First-principles data

| formula | space group | case | theory | ΔH_f (E_F = E_VBM + E_g/2) [eV] |
|---|---|---|---|---|
| Y3ScO6 | R-3 | Cl on O's site, site 18f at 0.03 0.21 0.4, in the growth that favours it most | r2SCAN with HSE06 band edges | -0.16 |